At the hybrid DFT (HSE06) level, Pb(OH)Cl (No. 12) shows a calculated monolayer bandgap Eg of 4.45 eV.
According to hybrid DFT (HSE06), C6H6LiNO4 (No. 14) has a calculated monolayer bandgap Eg of 3.83 eV.
At the hybrid DFT (HSE06) level, Ni2Al2Se5 (No. 164) shows a calculated monolayer bandgap Eg of 1.87 eV.